Computed values

Crystal & Space group & Functional & Unit cell volume [Å³] & Number of formula units Z \\
\hline
NiAgAl$_2$ & Fm$\bar{3}$m & DFT (LDA) & 213.5 & 4 \\